First-principles data

When Te20O41 (P1) is calculated with r2SCAN meta-GGA, the total magnetic moment per atom is 0.00 Bohr magnetons per atom.
We ran r2SCAN meta-GGA on orthorhombic As1 Gd1 O1 (Imm2) and found that its total magnetic moment per atom is 0.00 Bohr magnetons per atom.
We ran DFT (PBEsol) on cubic intermetallic RhAg (Pm-3m) and found that its total magnetic moment per atom is 0.54 Bohr magnetons per atom.
When trigonal C1 N3 Zr4 (P3m1) is calculated with r2SCAN meta-GGA, the total magnetic moment per atom is 0.00 Bohr magnetons per atom.